Simulation summary

Crystal	Symmetry	Functional	Result
CdHg4Te5	Imm2, orthorhombic	SevenNet-l3i5 (machine-learned potential)	conventional cell volume (20 atoms) 736.9 Å³
ZrCoGa	P-62m, hexagonal	r²SCAN	conventional cell volume 139.3 Å³; number of formula units Z 3
MgHgSeTe	Pmm2, orthorhombic	PET-OMat-S (machine-learned potential)	conventional cell volume 128.4 Å³; number of formula units Z 1; volume per atom 32.09 Å³
In4N2PAs	P3m1	HSE	conventional cell volume 165.9 Å³; number of formula units Z 1; volume per atom 20.73 Å³
HgB2C8N8	P-3m1, trigonal	r2SCAN+D3(BJ)	conventional cell volume (19 atoms) 312.3 Å³; volume per atom 16.44 Å³
LaOs2	P63/mmc	BEEF-vdW	conventional cell volume (Z = 4) 234.6 Å³
Hf4Co7Si4	P-43m, cubic	r²SCAN	conventional cell volume 201.4 Å³; number of atoms in the cell 15; volume per atom 13.43 Å³
Al3Ru2	P-3m1, trigonal	TM	conventional cell volume 76.25 Å³; number of formula units Z 1; volume per atom 15.25 Å³
Ag2Mo2O7	P21/c, monoclinic	r2SCAN+rVV10	conventional cell volume (22 atoms) 290.8 Å³
(NH4)2SO4	Pna21, orthorhombic	r2SCAN+rVV10	conventional cell volume 480.6 Å³; number of atoms in the cell 60
ZrVB4	P6/mmm, hexagonal	GGA-PBEsol	conventional cell volume 53.05 Å³; number of formula units Z 1; volume per atom 8.841 Å³
ZrPtSe4	P-3m1	r2SCAN+rVV10	conventional cell volume (6 atoms) 141.5 Å³; volume per atom 23.58 Å³
MgScGaC2	P-4m2, tetragonal	GGA-PBEsol	conventional cell volume 71.84 Å³; number of formula units Z 1
CsSrH2F	P4/mmm	GGA-PBEsol	conventional cell volume (5 atoms) 108.9 Å³
quartz (SiO2)	P3221, trigonal	GGA-PBE	conventional cell volume 120.9 Å³; number of atoms in the cell 9
Cs2MgPbSe4	I-42m, tetragonal	MS-B86bl	conventional cell volume 591.0 Å³; number of atoms in the cell 16; volume per atom 36.94 Å³